Calculated properties

Task: estimate the DFT-HSE06 result for orthorhombic NbSi2 [Cmcm].
Answer: cell volume V (Z = 4) 177.8 Å³ and volume per atom 14.82 Å³

Q: What does DFT-PBE give for rhombohedral Ni3S2 [R32]?
A: The unit cell volume (hexagonal axes) is 202.4 Å³ and the number of atoms in the cell is 15.

Q: What does DFT-r2SCAN give for GaZr3N2 [P63/mmc]?
A: The unit cell volume is 176.5 Å³ and the number of atoms in the cell is 12.

Task: estimate the HSE12s result for orthorhombic Ni5Al6 [Immm].
Answer: unit cell volume (Z = 2) 273.5 Å³ and volume per atom 12.43 Å³

Q: What does PBE+D3(BJ) give for trigonal NbSSe [P-3m1]?
A: The unit-cell volume (Z = 2) is 119.7 Å³ and the volume per atom is 19.95 Å³.

Task: estimate the DFT-PBEsol result for trigonal Rb4K2AsBi [P3m1].
Answer: conventional cell volume 354.5 Å³ and number of formula units Z 1

Q: What does DFT-r2SCAN give for W2As3 [C2/m]?
A: The unit cell volume is 349.6 Å³, the number of formula units Z is 4 and the volume per atom is 17.48 Å³.

Task: estimate the PET-MAD-S 1.6 (machine-learned potential) result for ZnSe [Fm-3m].
Answer: unit cell volume (8 atoms) 150.2 Å³

Q: What does r2SCAN+rVV10 give for monoclinic Rb3BiO [Cm]?
A: The volume of the conventional unit cell (Z = 6) is 1062 Å³.

Task: estimate the HSE06+D3(BJ) result for MoSSe [Cm].
Answer: volume of the unit cell 212.6 Å³ and number of formula units Z 4

Q: What does MACE-MPA-0 (machine-learned potential) give for monoclinic TiNbMo2 [C2/m]?
A: The unit-cell volume (8 atoms) is 131.5 Å³.

Task: estimate the DFT-PBEsol result for Pb2ZrSnO6 [Amm2].
Answer: cell volume V 280.5 Å³ and number of atoms in the cell 20

Task: estimate the DFT-r2SCAN result for orthorhombic LaMg2Ir [Cmcm].
Answer: unit cell volume (16 atoms) 367.7 Å³ and volume per atom 22.98 Å³

Q: What does DFT (LDA) give for orthorhombic SiC [Cmmm]?
A: The unit cell volume is 113.8 Å³, the number of atoms in the cell is 8 and the volume per atom is 14.22 Å³.

Q: What does DFT-r2SCAN give for fergusonite LaNbO4 [C2/c]?
A: The cell volume (24 atoms) is 335.7 Å³.

Q: What does DFT-r2SCAN give for tetragonal Zr5SbP2 [I4/mcm]?
A: The conventional cell volume is 624.3 Å³ and the number of atoms in the cell is 32.

Q: What does vdW-DF2 give for chalcopyrite AgAlS2?
A: The volume of the conventional unit cell is 370.6 Å³ and the number of atoms in the cell is 16.

Task: estimate the DFT-PBEsol result for hexagonal TiO [P63/mmc].
Answer: unit-cell volume (Z = 2) 37.54 Å³ and volume per atom 9.386 Å³

Task: estimate the DFT-PBEsol result for orthorhombic Pb4CdS5 [Immm].
Answer: volume of the conventional unit cell 490.3 Å³ and number of atoms in the cell 20

Q: What does OFR2 give for cubic Sn [Pm-3n]?
A: The volume of the conventional unit cell is 216.1 Å³ and the number of atoms in the cell is 8.

Q: What does HSEsol give for tetragonal Al2SeO6 [P42/mnm]?
A: The unit cell volume (Z = 2) is 155.7 Å³.

Task: estimate the DFT-PBEsol result for rhombohedral IrRh2CoAl4 [R-3m].
Answer: volume of the unit cell (hexagonal axes) 306.8 Å³ and number of formula units Z 3

Task: estimate the MACE-MPA-0 (machine-learned potential) result for cubic perovskite NdCoO3 (remark: not the ground state).
Answer: volume of the unit cell 56.64 Å³, number of atoms in the cell 5 and volume per atom 11.33 Å³

Task: estimate the DFT-r2SCAN result for orthorhombic PdSiGe [Pmn21].
Answer: cell volume V 100.3 Å³, number of atoms in the cell 6 and volume per atom 16.72 Å³

Task: estimate the r2SCAN+rVV10 result for monoclinic CeBi3S6 [P21/m].
Answer: conventional cell volume 514.6 Å³ and number of formula units Z 2

Q: What does DFT-PBEsol give for rhombohedral PtPbH6 [R-3m]?
A: The unit cell volume (hexagonal axes, Z = 3) is 233.6 Å³ and the volume per atom is 9.734 Å³.

Task: estimate the DFT-r2SCAN result for ZnTe.
Answer: conventional cell volume 226.7 Å³, number of atoms in the cell 8 and volume per atom 28.33 Å³

Task: estimate the DFT-r2SCAN result for trigonal Al3N2P [P3m1].
Answer: volume of the conventional unit cell 158.4 Å³ and number of formula units Z 2

Task: estimate the r2SCAN+rVV10 result for antiperovskite K3AuO.
Answer: volume of the conventional unit cell (Z = 1) 138.8 Å³

Task: estimate the AM05 result for hexagonal Hf4SnPN2 [P-6m2].
Answer: conventional cell volume (8 atoms) 121.7 Å³

Task: estimate the DFT (LDA) result for tetragonal CdRu2Al3 [P4/mmm].
Answer: volume of the unit cell (Z = 1) 86.91 Å³ and volume per atom 14.48 Å³

Q: What does DFT-r2SCAN give for BaSi2O2N2 [Pbcn]?
A: The volume of the conventional unit cell is 371.6 Å³ and the number of formula units Z is 4.